First-principles data

Q: What does r²SCAN give for Pt4SnSb3 in #25?
A: The energy above the convex hull is 8 meV per atom, the cohesive energy (E_coh) is 4.68 eV per atom, the N(EF) is 0.38 per eV per atom, the bare Sommerfeld coefficient is 7.12 mJ/(mol K²), the density is 12.67 g/cc and the formation energy with SOC is -0.441 eV per atom.